crystal; symmetry; system; method; result
BiTeI; -; sheet; BLYP; lowest ω_opt(Γ) (< 0 if imaginary) 56.43 cm⁻¹
O3-CrNaO₂; -; -; HSE; magnetic moment 0.0 Bohr magnetons per atom
AgAuPd₂Sn; P3m1, #156; lattice parameters set to Pd₂AuInSn values; GGA-PBEsol; ρλ along the c-axis 14.47 10⁻¹⁶ Ω m²
Hf₂Pd₂Zn; P4/mbm, #127; -; GGA-PBE; formation energy -0.5 eV per atom
wurtzite ZnO; P63mc; -1.5% biaxial strain in the (0001) plane; GGA-PBEsol; perpendicular strain ε⊥ along the (0001) normal 1.509 %
MoSe₄W; P-3m1, #164; Br_Se defect (site 2 of 4), on 1 of 24 sublattice sites; PBE+D3(BJ); substitution energy 1.3 eV
BaSrTi2O6; I4mm; -1% uniaxial strain along [100]; PET-OMAD-S+D3(BJ) (machine-learned potential); volume 12 A^3/atom
AuKTe; P6₃/mmc, #194; -; PBE+D3; "mass per unit volume 6.63 g/cm^3; DOS at EF 0.03 per eV per atom"